DFT results

SCAN+rVV10 gives Rb2TiWN4 in I-4 (+2% biaxial strain in the (001) plane, other dimensions held) a conduction-band effective mass of 0.51 m_0.